## Al3Fe5 (Im-3m)
r2SCAN meta-GGA results
depth of absorption at 30.4 nm by TDDFT: 28.3 nm
depth of absorption at 58.4 nm by TDDFT: 13.6 nm
reflectance at 30.4 nm by TDDFT: 0.47 %
reflectance at 58.4 nm by TDDFT: 11.6 %